Calculated properties

half-Heusler RuVSb by r2SCAN -> isochoric specific heat at 298 K 0.253 J/(g K)
monoclinic CuSmS2 (P21/c) by r2SCAN -> isochoric specific heat at 298 K 0.334 J/(g K)
orthorhombic GaLaOS2 (Pbcm) by r2SCAN -> isochoric specific heat at 298 K 0.374 J/(g K)
beta-V2Mg2O7 by r2SCAN -> isochoric specific heat at 298 K 0.752 J/(g K)
triclinic VSrF6 (P-1) by r2SCAN+U -> isochoric specific heat at 298 K 0.658 J/(g K)
rhombohedral VCrO3 (R3c) by r2SCAN+U -> isochoric specific heat at 298 K 0.602 J/(g K)
Ba3SrS4 (Cmmm) by r2SCAN+rVV10 -> isochoric specific heat at 298 K 0.304 J/(g K)
La2ZnO4 (Pnma) by r2SCAN -> isochoric specific heat at 298 K 0.362 J/(g K)
Li2PtF6 (P42/mnm) by r2SCAN -> isochoric specific heat at 298 K 0.557 J/(g K)
tetragonal ZrBa4As4 (P42/nmc) by r2SCAN+rVV10 -> isochoric specific heat at 298 K 0.232 J/(g K)
BaMgAsF (P4/nmm) by r2SCAN -> isochoric specific heat at 298 K 0.364 J/(g K)
trigonal TcTl2F6 (P-3m1) by r2SCAN -> isochoric specific heat at 298 K 0.317 J/(g K)
tetragonal La2BaS4 (I-42d) by r2SCAN+rVV10 -> isochoric specific heat at 298 K 0.303 J/(g K)
tetragonal BiSr4SbO (I4mm) by r2SCAN+rVV10 -> isochoric specific heat at 298 K 0.240 J/(g K)
rhombohedral MgVC2O6 (R-3) by r2SCAN+U -> isochoric specific heat at 298 K 0.765 J/(g K)
monoclinic C6H4N10S2Zn (C2/c) by r2SCAN+rVV10 -> isochoric specific heat at 298 K 0.823 J/(g K)